Simulation summary

compound, symmetry, functional, remark, magnetic moment [μB/formula unit]
MgPt2Al, "P4/mmm, No. 123", DFT-r2SCAN, -, 0.00
CsRbH2, P4/mmm, DFT-r2SCAN, -, 0.00
Y2Te5O13, "P-1, No. 2", r²SCAN+U, -, 0.00
CuNbTe2, "P21/m, No. 11", DFT-r2SCAN, -, 0.00
IrNiAg3Ru2, "Cm, No. 8", DFT-r2SCAN, another spin order may be lower, 3.47
LaNbS4, "Pc, No. 7", r²SCAN+rVV10, -, 0.00
NaZnAl, "Pnma, No. 62", DFT-PBEsol, -, 0.00
Co2AgRu4, Imm2, DFT-r2SCAN, another spin order may be lower, 4.06
Ca3Mo2O7, "Cc, No. 9", r²SCAN+U, -, 0.00
Co3PtN, "Pm-3m, No. 221", DFT-HSE06, -, 6.13
Pd4VSi, Pmmn, DFT-r2SCAN, not the ground state, 2.00
Fe15In(CO3)16, P-1, r²SCAN+U, -, 3.00